CsRbNbCl4Br2 (I-4m2), -3% uniaxial strain along [001] by PBEsol+DMFT -> largest screened d-shell local moment in the paramagnetic phase 0.930 μ_B, max. d-shell μ_inst 1.616 μ_B
La2Ir3Ni (R-3m, #166) by PBEsol+DMFT -> largest screened d-shell local moment in the paramagnetic phase 0.088 μ_B, max. d-shell μ_inst 1.059 μ_B